Computed values

Q: What does EAM (force field) give for PtAu (space group P4/mmm, tetragonal) (remark: doubtful: it relaxed to a cell whose proportions differ from the given one's by over 8%)?
A: The conventional cell volume (2 atoms) is 31.93 Å³.

Task: estimate the PBEsol result for rock-salt indium(III) nitride (space group Fm-3m, cubic).
Answer: conventional cell volume (8 atoms) 100.6 Å³ and volume per atom 12.57 Å³

Task: estimate the r2SCAN result for In2Ga2BAs5 (space group Cm, monoclinic).
Answer: conventional cell volume 455.3 Å³ and number of atoms in the cell 20

Q: What does GFN1-xTB (tight binding) give for W2S3Se (space group P3m1, trigonal)?
A: The conventional cell volume is 104.6 Å³ and the number of atoms in the cell is 6.

Q: What does HSE06 give for Li4Ge2S3O3 (space group P1, triclinic)?
A: The conventional cell volume is 175.6 Å³ and the number of atoms in the cell is 12.

Q: What does r2SCAN+rVV10 give for K4Na2Hg3PbSn2 (space group Cmcm)?
A: The conventional cell volume (48 atoms) is 1572 Å³ and the volume per atom is 32.76 Å³.

Q: What does HSEsol+SOC give for InAl3P2Sb2 (space group Cm, monoclinic)?
A: The conventional cell volume is 403.7 Å³, the number of formula units Z is 2 and the volume per atom is 25.23 Å³.

Q: What does r2SCAN give for NiZrTe2 (space group Pmna, orthorhombic)?
A: The conventional cell volume is 415.2 Å³, the number of formula units Z is 4 and the volume per atom is 25.95 Å³.

Task: estimate the PET-OMat-S (machine-learned potential) result for FePt2Ni (space group P4/mmm, tetragonal).
Answer: conventional cell volume 52.79 Å³ and number of atoms in the cell 4

Task: estimate the rev-vdW-DF2 result for CuBiH4 (space group Cmmm, orthorhombic).
Answer: conventional cell volume 135.1 Å³, number of atoms in the cell 12 and volume per atom 11.26 Å³

Task: estimate the rev-vdW-DF2 result for Pb4SSe3 (space group Pmm2, orthorhombic).
Answer: conventional cell volume 229.5 Å³ and number of formula units Z 1

Task: estimate the PET-MAD-S 1.6 (machine-learned potential) result for Cu8Se (space group I4/mmm, tetragonal).
Answer: conventional cell volume (Z = 2) 222.6 Å³ and volume per atom 12.36 Å³

Task: estimate the HSE06 result for CuV2O6 (copper metavanadate) (space group Amm2, orthorhombic).
Answer: conventional cell volume 263.7 Å³ and number of formula units Z 2

Task: estimate the r2SCAN result for Cr4Fe8AlGa3 (space group P-43m, cubic).
Answer: conventional cell volume 201.7 Å³ and number of atoms in the cell 16

Task: estimate the PBEsol result for La2CdO4 (space group Cmce, orthorhombic).
Answer: conventional cell volume 443.4 Å³, number of atoms in the cell 28 and volume per atom 15.84 Å³

Task: estimate the r2SCAN result for ilmenite-type ZnSnO3 (space group R-3).
Answer: conventional cell volume (hexagonal axes, Z = 6) 342.6 Å³